{"formula": "orthorhombic Fe2CuS3", "xc": "vdW-DF3-opt2", "remark": "in its own antiferromagnetic order", "magnetic moment [μB per formula unit]": 0.00}
{"formula": "monoclinic VAlO3", "sg": "C2/m", "xc": "r2SCAN", "magnetic moment per formula unit [μB]": 2.0}
{"formula": "NaAgRuCl6", "sg": "P-31c", "xc": "r2SCAN", "total spin moment [μB/formula unit]": 0.00}
{"formula": "Bi15ScZr16O56", "sg": "R-3m", "xc": "r2SCAN", "total spin moment [μB/formula unit]": 0.00}
{"formula": "orthorhombic Fe3Se", "sg": "Cmcm", "xc": "optPBE-vdW", "remark": "doubtful: it relaxed to a cell whose proportions differ from the given one's by over 8%; another spin order may be lower", "total spin moment per formula unit [μB]": 7.55}
{"formula": "Ruddlesden-Popper MnSr2O4", "xc": "r2SCAN+U", "total magnetic moment [μB per formula unit]": 0.00}
{"formula": "tetragonal Zn4Au3Mn", "sg": "I4/mmm", "xc": "r2SCAN", "net moment per formula unit [μB]": 4.15}
{"formula": "FeNi3", "sg": "I4/mmm", "xc": "PBEsol", "total magnetic moment [μB per formula unit]": 4.59}
{"formula": "ZrPdSn", "sg": "F-43m", "xc": "PBEsol", "total magnetic moment [μB per formula unit]": 0.00}
{"formula": "monoclinic MgTeO4", "sg": "P2_1/c", "xc": "HSE06", "net magnetisation per formula unit [μB]": 0.00}
{"formula": "orthorhombic Nb8CoO9", "sg": "Pmmm", "xc": "r2SCAN", "total spin moment [μB per formula unit]": 0.00}
{"formula": "cubic Zn4OS3", "sg": "P-43m", "xc": "r2SCAN", "total magnetic moment per formula unit [μB]": 0.00}
{"formula": "triclinic Mn7PbBa16I48", "sg": "P-1", "xc": "r2SCAN+U+rVV10", "remark": "the magnetic order is undecided", "total magnetic moment [μB/formula unit]": 5.00}
{"formula": "RbMn2Zn2As3", "sg": "P-4m2", "xc": "r2SCAN+rVV10", "total magnetic moment [μB/formula unit]": 0.00}
{"formula": "orthorhombic Ba2GeSiN4", "sg": "Cmc2_1", "xc": "r2SCAN", "magnetic moment [μB/formula unit]": 0.00}
{"formula": "cubic Zn2ZrSc", "sg": "Fm-3m", "xc": "r2SCAN", "remark": "the magnetic order is undecided", "magnetic moment [μB/formula unit]": 0.00}
{"formula": "tetragonal NiFeBaP2", "sg": "I-4m2", "xc": "r2SCAN", "total spin moment [μB/formula unit]": 0.00}
{"formula": "tetragonal V2LaBaO5", "sg": "P4/mmm", "xc": "PBEsol", "remark": "another spin order may be lower", "total magnetic moment [μB/formula unit]": 1.04}
{"formula": "orthorhombic MnCsFrF5", "sg": "Pmmm", "xc": "r2SCAN", "total magnetic moment [μB/formula unit]": 0.00}
{"formula": "trigonal ScCu2YTe4", "sg": "P3m1", "xc": "HSE06+D3", "total magnetic moment [μB per formula unit]": 0.00}
{"formula": "1T-TiTe2", "sg": "P-3m1", "xc": "LAK", "magnetic moment [μB/formula unit]": 0.00}
{"formula": "trigonal AlSrIO6", "sg": "P312", "xc": "r2SCAN", "magnetic moment [μB per formula unit]": 0.00}
{"formula": "hexagonal Mo3Cr3ZrP4", "sg": "P-6m2", "xc": "v2-sregTM", "remark": "another spin order may be lower", "total magnetic moment [μB/formula unit]": 3.19}
{"formula": "hexagonal Ta3C2N", "sg": "P6_3/mmc", "xc": "r2SCAN", "total spin moment per formula unit [μB]": 0.00}